First-principles data

Formula, Space group, Method, net magnetic moment μ [μ_B/atom]
A15 IrTi₃, -, r2SCANh, 0.32
In3W5O15, P4/mbm, DFT-r2SCAN, 0.00